r2SCAN+U and HSE06 run on monoclinic iron(III) tantalate (space group #13) finished: optical dielectric constant = 5.21, ionic dielectric constant = 20.6, refr. index = 2.28, optical birefringence = 0.109, sub-bandgap reflectance = 0.153, electronic contribution to the polarizability = 9.15 Å³ per formula unit
hybrid DFT (HSE06) run on tetragonal Nb-Mn-Ga compound NbMnGa (space group #107), constrained to the VMnGa lattice finished: calculated VBM–CBM gap = 0.00 eV